Simulation summary

According to DFT-LDA, In₂Sb in #139 has a magnetic moment of 0.00 μB per formula unit.

At the DFT (PBEsol) level, Co₈InSiAl₆ in #69 (remark: another spin order may be lower) shows a total spin moment per formula unit of 1.34 μB.